Pt_Ti at the C49-TiSi$_2$(010)/Si$_{0.5}$Ge$_{0.5}$(001) interface, 1.62×10¹⁴/cm²
functional: hybrid DFT (HSE06)
remark: another sort of site lies lower; an idealized interface; the same calculation in r2SCAN failed its lab check
impurity segregation energy at the interface with respect to the C49-TiSi$_2$ bulk: -2.16 eV
Schottky barrier height change for electrons relative to the clean interface: 0.22 eV

lanthanum substitution for nickel at the NiSi(101)/Si(111) interface, 1.95×10¹⁴/cm²
functional: hybrid DFT (HSE06)
remark: another sort of site lies lower; a lone dopant may differ; an idealized interface; the same calculation in r2SCAN failed its lab check
E$_{seg}$ (relative to bulk NiSi): -3.88 eV
Schottky barrier height change for electrons relative to the clean interface: -0.34 eV

Pt_Zr at the ZrB$_2$(0001)/GaN(0001) interface, 0.71×10¹⁴/cm²
functional: DFT (r2SCAN)
remark: an idealized interface; this method failed its lab check on Si and Ge
E$_{seg}$ (relative to bulk ZrB$_2$): -3.43 eV

Si$_{0.75}$Ge$_{0.25}$ on (001) Si with S substitution for either Ge or Si at the interface, 1.69×10¹⁴/cm²
functional: DFT (r2SCAN)
remark: the alloy is an ordered stand-in
dopant segregation energy (interface minus Si bulk): -0.06 eV
E$_{seg}$ (relative to bulk Si$_{0.75}$Ge$_{0.25}$): 0.01 eV
dopant energy difference (Si$_{0.75}$Ge$_{0.25}$ interior minus Si interior): -0.08 eV

B_Si at the Er$_3$Si$_5$(11$\bar{2}$1)/Si(001) interface, 1.69×10¹⁴/cm²
functional: DFT (r2SCAN)
remark: another sort of site lies lower; a lone dopant may differ; an idealized interface; this method failed its lab check
dopant segregation energy (interface minus Si bulk): -0.70 eV
E$_{seg}$ (relative to bulk Er$_3$Si$_5$): -0.01 eV
dopant energy difference (Er$_3$Si$_5$ interior minus Si interior): -0.70 eV
Schottky barrier height change for electrons relative to the clean interface: -0.02 eV

interstitial Br at the Ge/Si(001) interface, 0.84×10¹⁴/cm²
functional: DFT (r2SCAN)
dopant segregation energy (interface minus Si bulk): -0.41 eV
dopant segregation energy (interface minus Ge bulk): 0.02 eV